Computed values

1. Sr5Si7 [P-62m]: r²SCAN absorption of a small sphere in water (400 to 700 nm) 11 μm²/μm³, absorption of a small sphere in water (700 to 1350 nm) 7.2 μm²/μm³
2. Fe2Nb2Y [No. 139]: r²SCAN absorption of a small sphere in water (400 to 700 nm) 9.8 μm²/μm³, absorption of a small sphere in water (700 to 1350 nm) 4.2 μm²/μm³
3. HfY2CaN4 [No. 10]: r²SCAN absorption of a small sphere in water (400 to 700 nm) 9.8 μm²/μm³, absorption of a small sphere in water (700 to 1350 nm) 3.0 μm²/μm³
4. Zn5Rh2Sr [No. 71]: r²SCAN absorption of a small sphere in water (400 to 700 nm) 25 μm²/μm³, absorption of a small sphere in water (700 to 1350 nm) 5.2 μm²/μm³
5. AlZn4Ag2 [No. 166]: r²SCAN absorption of a small sphere in water (400 to 700 nm) 6.1 μm²/μm³, absorption of a small sphere in water (700 to 1350 nm) 1.1 μm²/μm³
6. Al3Au4Zr [No. 166]: r²SCAN absorption of a small sphere in water (400 to 700 nm) 13 μm²/μm³, absorption of a small sphere in water (700 to 1350 nm) 4.3 μm²/μm³
7. RuTl2KBr8 [No. 10]: r²SCAN+rVV10 absorption of a small sphere in water (400 to 700 nm) 9.3 μm²/μm³, absorption of a small sphere in water (700 to 1350 nm) 10 μm²/μm³
8. CuCaSrSi3 [No. 69]: r²SCAN absorption of a small sphere in water (400 to 700 nm) 10 μm²/μm³, absorption of a small sphere in water (700 to 1350 nm) 6.2 μm²/μm³
9. In3MgBa2Ge4 [No. 115]: r²SCAN absorption of a small sphere in water (400 to 700 nm) 12 μm²/μm³, absorption of a small sphere in water (700 to 1350 nm) 6.2 μm²/μm³
10. Y5CaSb6 [No. 12]: r²SCAN+rVV10 absorption of a small sphere in water (400 to 700 nm) 13 μm²/μm³, absorption of a small sphere in water (700 to 1350 nm) 7.8 μm²/μm³
11. Ta6MnGa2 [P-62m]: r²SCAN absorption of a small sphere in water (400 to 700 nm) 12 μm²/μm³, absorption of a small sphere in water (700 to 1350 nm) 4.3 μm²/μm³
12. CoNi3S4 [No. 215]: r²SCAN absorption of a small sphere in water (400 to 700 nm) 32 μm²/μm³, absorption of a small sphere in water (700 to 1350 nm) 7.5 μm²/μm³
13. Y3Mg3IrCuAl [P-6]: r²SCAN absorption of a small sphere in water (400 to 700 nm) 20 μm²/μm³, absorption of a small sphere in water (700 to 1350 nm) 5.5 μm²/μm³
14. Bi4RhLa2 [No. 115]: r²SCAN+rVV10 absorption of a small sphere in water (400 to 700 nm) 23 μm²/μm³, absorption of a small sphere in water (700 to 1350 nm) 5.0 μm²/μm³
15. BiNbSe [C2/m]: r²SCAN absorption of a small sphere in water (400 to 700 nm) 11 μm²/μm³, absorption of a small sphere in water (700 to 1350 nm) 5.2 μm²/μm³
16. GaZn2Ag8 [No. 12]: r²SCAN absorption of a small sphere in water (400 to 700 nm) 22 μm²/μm³, absorption of a small sphere in water (700 to 1350 nm) 1.2 μm²/μm³
17. Nb2TiGe [No. 63]: r²SCAN absorption of a small sphere in water (400 to 700 nm) 14 μm²/μm³, absorption of a small sphere in water (700 to 1350 nm) 3.9 μm²/μm³
18. Ir4LaSr [No. 216]: r²SCAN absorption of a small sphere in water (400 to 700 nm) 15 μm²/μm³, absorption of a small sphere in water (700 to 1350 nm) 2.4 μm²/μm³
19. PaTh3Se4 [No. 139]: r²SCAN+rVV10 absorption of a small sphere in water (400 to 700 nm) 31 μm²/μm³, absorption of a small sphere in water (700 to 1350 nm) 4.3 μm²/μm³
20. Al2Pt2PdLa [No. 164]: r²SCAN absorption of a small sphere in water (400 to 700 nm) 23 μm²/μm³, absorption of a small sphere in water (700 to 1350 nm) 4.3 μm²/μm³
21. Al2Sc [No. 194]: r²SCAN absorption of a small sphere in water (400 to 700 nm) 13 μm²/μm³, absorption of a small sphere in water (700 to 1350 nm) 4.4 μm²/μm³
22. PtTi6Te2 [No. 189]: r²SCAN absorption of a small sphere in water (400 to 700 nm) 13 μm²/μm³, absorption of a small sphere in water (700 to 1350 nm) 3.9 μm²/μm³
23. Ca6Pd5Au [Immm]: r²SCAN absorption of a small sphere in water (400 to 700 nm) 38 μm²/μm³, absorption of a small sphere in water (700 to 1350 nm) 3.3 μm²/μm³
24. W14TaHf [No. 65]: r²SCAN absorption of a small sphere in water (400 to 700 nm) 11 μm²/μm³, absorption of a small sphere in water (700 to 1350 nm) 4.2 μm²/μm³
25. Al6CrZr [No. 123]: r²SCAN absorption of a small sphere in water (400 to 700 nm) 8.9 μm²/μm³, absorption of a small sphere in water (700 to 1350 nm) 4.8 μm²/μm³
26. Ag5F [No. 8]: r²SCAN absorption of a small sphere in water (400 to 700 nm) 44 μm²/μm³, absorption of a small sphere in water (700 to 1350 nm) 5.3 μm²/μm³
27. AuLa [No. 62]: r²SCAN absorption of a small sphere in water (400 to 700 nm) 29 μm²/μm³, absorption of a small sphere in water (700 to 1350 nm) 5.2 μm²/μm³
28. Zn3Sr2Ba2 [No. 166]: r²SCAN absorption of a small sphere in water (400 to 700 nm) 40 μm²/μm³, absorption of a small sphere in water (700 to 1350 nm) 8.5 μm²/μm³
29. Au12Mg3Sc [No. 123]: r²SCAN absorption of a small sphere in water (400 to 700 nm) 24 μm²/μm³, absorption of a small sphere in water (700 to 1350 nm) 2.4 μm²/μm³
30. Pt2Pd4B [No. 70]: r²SCAN absorption of a small sphere in water (400 to 700 nm) 20 μm²/μm³, absorption of a small sphere in water (700 to 1350 nm) 4.0 μm²/μm³
31. PtSr2As2 [No. 12]: r²SCAN+rVV10 absorption of a small sphere in water (400 to 700 nm) 15 μm²/μm³, absorption of a small sphere in water (700 to 1350 nm) 7.6 μm²/μm³
32. Co4ZrSc [No. 216]: r²SCAN absorption of a small sphere in water (400 to 700 nm) 12 μm²/μm³, absorption of a small sphere in water (700 to 1350 nm) 3.6 μm²/μm³